Simulation summary

compound, symmetry, method, calculated least direct gap [eV], density [g/cm³], energy above competing phases [meV/atom], observed
SiC, Pnma, HSE06, 3.31, 3.15, 75, "SiC (3C, F-43m): smallest direct gap = 5.8 eV (X5v-X1c critical point transition, assigned with band calculation, reflectivity); SiC (6H, P63mc): density = 3210 kg/m³ (300 K)"